Calculated properties

Within GFN1-xTB (tight binding), GaAlAs₂ (P3m1, no. 156) is found to have a cell volume V of 273.8 Å³ and a number of formula units Z of 3.
AlAsO₄ (P3₁21, no. 152) was studied in PBE, where its cell volume (Z = 3) equals 262.4 Å³.
Within LDA, Tl2MnBrCl5 (I4mm) is found to have a unit cell volume (Z = 2) of 414.3 Å³.
NaFeAlH₆ (P312, no. 149) was studied in PET-MAD-S 1.6 (machine-learned potential), where its cell volume equals 80.01 Å³ and its number of formula units Z equals 1.